First-principles data

Calculations on Ga2Pd2Y [I4/mmm] with r2SCAN yield a ΔE_hull of 32 meV/atom, a cohesive energy of 4.42 eV per atom, an electronic density of states at the Fermi level N(EF) of 0.66 per eV per atom, a Sommerfeld constant without mass enhancement of 7.75 mJ/(mol K²) and a density ρ of 8.05 g/cm^3.
Calculations on ordered Hf0.25Zr0.75Ru [R-3m] with r2SCAN yield a ΔE_hull of 0.0 meV/atom, a cohesive energy of 6.83 eV per atom, an electronic density of states at the Fermi level N(EF) of 0.22 per eV per atom, a Sommerfeld constant without mass enhancement of 1.02 mJ/(mol K²), a density ρ of 10.34 g/cm^3 and a formation energy per atom including spin-orbit coupling of -0.757 eV per atom.